First-principles data

compound  space group  method  remark  result
Pb5Ge3O11 (lead germanate)  P3  r²SCAN  -  unit cell volume 982.1 Å³; number of atoms in the cell 57
C2H6O6  P21/c  HSE06+D3  -  unit cell volume (28 atoms) 229.9 Å³
Ag2PbSiO4  I-4  GGA-PBEsol  -  unit cell volume 226.7 Å³; number of formula units Z 2
Pt7Ni4  P-1  EAM (force field)  -  unit cell volume 146.6 Å³; number of atoms in the cell 11
HfMoSe3Te  P3m1  vdW-DF-cx  -  unit cell volume 139.4 Å³; number of atoms in the cell 6
La2RuAlO6  P4/mmm  PET-OMat-S (machine-learned potential)  -  unit cell volume (Z = 1) 118.3 Å³; volume per atom 11.83 Å³
WSi2 (tungsten disilicide)  Fddd  HISS  -  unit cell volume (24 atoms) 314.8 Å³; volume per atom 13.12 Å³
PdPtSn2  Pmn21  HSE  -  unit cell volume 154.8 Å³; number of formula units Z 2
BaGeAs2O8  C2/m  SevenNet-l3i5+D3(BJ) (machine-learned potential)  -  unit cell volume (Z = 2) 341.1 Å³
NbInF3  Pm-3m  GGA-PBEsol  doubtful: two programs disagree under PBEsol  unit cell volume (Z = 1) 76.42 Å³
LaAlO3 (LAO)  P21/m  MACE-MPA-0 (machine-learned potential)  -  unit cell volume 143.7 Å³; number of atoms in the cell 10; volume per atom 14.37 Å³
Nb8S  Amm2  r²SCAN  -  unit cell volume (Z = 2) 316.4 Å³; volume per atom 17.58 Å³